DFT results

compound  space group  method  result
In3AsTe3  Cm, no. 8  r²SCAN+rVV10  hole mass (along b) 0.19 m_e; hole mass (at 10° from the normal to the ab plane) 1.3 m_e; hole mass (at 10° from a) 7.7 m_e
HoSm2K3Te6  C2/m, no. 12  r²SCAN+rVV10  hole mass (along b) 0.38 m_e; hole mass (along a) 0.38 m_e; hole mass (normal to the ab plane) 2.1 m_e
ScNa2KCl6  R3, no. 146  r²SCAN+rVV10  hole mass (in the ab plane) 23 m_e; hole mass (along c) 17 m_e
CsAcH2F6  C2/c, no. 15  r²SCAN  hole mass (at 2° from c) 15 m_e; hole mass (at 2° from the normal to the bc plane) 22 m_e; hole mass (along b) 28 m_e
Cs3PrAc2Te6  C2/m  r²SCAN+rVV10  hole mass (along a) 0.62 m_e; hole mass (along b) 0.62 m_e; hole mass (normal to the ab plane) 2.7 m_e
PaHo2Cs2S6  C2/m, no. 12  r²SCAN+rVV10  hole mass (along a) 34 m_e
In2Ba4Te2Se5  P4/mbm, no. 127  r²SCAN+rVV10  hole mass (in the ab plane) 0.94 m_e; hole mass (along c) 3.9 m_e
C18H12N2O4  P-1, no. 2  r²SCAN+rVV10  hole mass (at 22° from a) 2.1 m_e; hole mass (at 17° from b) 4.5 m_e
Na10Se4S  I4/m, no. 87  r²SCAN+rVV10  hole mass (in the ab plane) 3.0 m_e; hole mass (along c) 2.8 m_e
CuNbP2O8  P2_1/m, no. 11  r²SCAN  hole mass (along b) 1.7 m_e; hole mass (along a) 6.7 m_e
RbGaN4H8  P4/n, no. 85  r²SCAN+rVV10  hole mass (in the ab plane) 13 m_e; hole mass (along c) 4.0 m_e
MgCeLi2Se4  P2/m, no. 10  r²SCAN  hole mass (at 3° from [101]) 0.52 m_e; hole mass (at 3° from [10−1]) 1.3 m_e; hole mass (along b) 2.0 m_e